crystal, space group, method, remark, result
CrTiO3(OH), Pmc2_1, r2SCAN+U, -, max. atomic moment 2.39 Bohr magnetons; volume magnetization μ0M 0.00 T; E(lowest non-FM order) − E(FM) -6 meV per magnetic atom
intermetallic Zr3Nb5Cu4, P4/mmm, r2SCAN, the magnetic order is undecided, max. atomic moment 0.20 Bohr magnetons; volume magnetization μ0M 0.02 T; absolute DOS spin polarization at EF 2 %; E(lowest non-FM order) − E(FM) 0.0 meV per magnetic atom
MnGaAlTe3Se, P3m1, r2SCAN+rVV10, -, max. atomic moment 4.31 Bohr magnetons; volume magnetization μ0M 0.00 T; absolute DOS spin polarization at EF 0.00 %; E(lowest non-FM order) − E(FM) -25 meV per magnetic atom
copper manganese selenide (Cu4MnSe4), I-42m, HSEsol, the magnetic order is undecided, max. atomic moment 3.97 Bohr magnetons; volume magnetization μ0M 0.20 T; E(lowest non-FM order) − E(FM) 49 meV per magnetic atom
Li2Ba4ScOsO6F6, I4/mmm, r2SCAN+rVV10, -, max. atomic moment 1.28 Bohr magnetons; volume magnetization μ0M 0.00 T; E(lowest non-FM order) − E(FM) -58 meV per magnetic atom
cesium neptunium oxide (Cs2NpO4), I4/mmm, r2SCAN+rVV10, -, max. atomic moment 0.93 Bohr magnetons; volume magnetization μ0M 0.00 T; E(lowest non-FM order) − E(FM) -13 meV per magnetic atom
Fe2W2O9, C2/c, HSE06, -, max. atomic moment 3.81 Bohr magnetons; volume magnetization μ0M 0.00 T; E(lowest non-FM order) − E(FM) -245 meV per magnetic atom
double perovskite Sr2GdRuO6, -, r2SCAN, -, max. atomic moment 6.82 Bohr magnetons; volume magnetization μ0M 0.00 T; E(lowest non-FM order) − E(FM) -36 meV per magnetic atom
nickel tantalum oxide (Ni3Ta7O20), P-1, r2SCAN, the magnetic order is undecided, max. atomic moment 1.66 Bohr magnetons; volume magnetization μ0M 0.07 T; E(lowest non-FM order) − E(FM) 0.0 meV per magnetic atom
Cu3HfO5, C2/m, r2SCAN, -, max. atomic moment 0.54 Bohr magnetons; volume magnetization μ0M 0.00 T; absolute DOS spin polarization at EF 0.00 %; E(lowest non-FM order) − E(FM) -69 meV per magnetic atom
calcium copper oxide (Ca3Cu4O7), Cmmm, r2SCAN+U, -, max. atomic moment 0.59 Bohr magnetons; volume magnetization μ0M 0.00 T
Sr2N2S, P4_2/mmc, r2SCAN, -, max. atomic moment 0.27 Bohr magnetons; volume magnetization μ0M 0.00 T; E(lowest non-FM order) − E(FM) -116 meV per magnetic atom